DFT results

Task: estimate the r²SCAN+rVV10 result for ZnBeTe2 [Pna2_1].
Answer: magnetic moment 0.00 μB per formula unit

Task: estimate the DFT-r2SCAN result for KCoTiS3 [P2_1/m].
Answer: total spin moment 0.00 μB per formula unit

Q: What does r²SCAN+rVV10 give for gallium oxybromide (GaOBr) [Pmmn]?
A: The magnetic moment per formula unit is 0.00 μB.

Task: estimate the DFT-r2SCAN result for CeAgSn [P6_3mc] (remark: other calculations of this phase find no net moment).
Answer: net moment per formula unit 1.05 μB